Computed values

| formula | theory | average hole effective mass [m_e] |
|---|---|---|
| Sr<sub>5</sub>(AsO<sub>4</sub>)<sub>3</sub>F apatite | r2SCAN, averaged at 300 K, over all directions | 13.66 |